WTeSe/WSeTe vdW heterojunction | HSE06 with r²SCAN's spin-orbit shift | computed energy gap of WSeTe: 1.49 eV | computed energy gap of WTeSe: 1.49 eV
trigonal W2Ta2S7Se (P3m1, no. 156) | HSE06+D3(BJ) | E_f: -1.07 eV per atom
monoclinic YTiSi2O7 (C2, no. 5), at T = 600 K | r²SCAN+U | lattice thermal conductivity κ_L: 3.8 W/(m K) | isotopically pure lattice thermal conductivity: 3.8 W/(m K) | lattice thermal conductivity at a grain size of 100 nm: 3.1 W/(m K) | lattice thermal diffusivity (D_lat): 1.2 mm²/s | volumetric specific heat at constant volume: 3.07 MJ/(m³ K) | anharmonic phonon linewidth as a percentage of phonon frequency (weighted by heat capacity): 3.4
Fm-3m Pt(111) on Pnma SnSe(100) | r²SCAN+rVV10 | minimum atom–atom distance between film and substrate: 2.57 Å | interface dipole barrier: 1.65 eV
orthorhombic TaWMo2 intermetallic (Immm, no. 71) | r2SCAN meta-GGA | ε_2 at 0.5 eV excluding the intraband (Drude) term: 50 | ε_2 at 0.75 eV excluding the intraband (Drude) term: 31 | ε_2 at 1 eV excluding the intraband (Drude) term: 36 | ε_2 at 1.25 eV excluding the intraband (Drude) term: 35 | ε_2 at 1.5 eV excluding the intraband (Drude) term: 32 | ε_2 at 2 eV excluding the intraband (Drude) term: 26
rhombohedral Cs3Cu3P2 (cesium copper phosphide) (R-3m, no. 166) | r2SCAN meta-GGA | compression modulus: 24 GPa
rhombohedral K2Mo9S11 (potassium molybdenum sulfide) (R-3c, no. 167) | r2SCAN meta-GGA (remark: metallic, and in good metals electrons carry most of the heat) | bulk modulus divided by modulus of rigidity: 3.45 | v_l: 3.91 km/s | S-wave velocity V_S: 1.79 km/s | mean sound speed: 2.02 km/s | Debye temperature T_D: 219 K | minimum lattice thermal conductivity κ_min: 0.55 W/(m K)
AuIrSe2 (R-3m) | HSE06 hybrid DFT | atomic volume: 22.2 A^3/atom